Calculated properties

Ti5As2 (space group P21/m)
functional: r2SCAN+rVV10
volume of the conventional unit cell: 1123 Å³
number of formula units Z: 10

PdBa2Se (space group R-3m)
functional: DFT (r2SCAN)
volume of the conventional unit cell (hexagonal axes): 428.0 Å³
number of atoms in the cell: 12

GaInN2 (space group P2/m)
functional: OFR2
volume of the conventional unit cell (12 atoms): 133.0 Å³

beta-MoZnO4
functional: DFT (r2SCAN)
volume of the conventional unit cell (12 atoms): 131.3 Å³
volume per atom: 10.94 Å³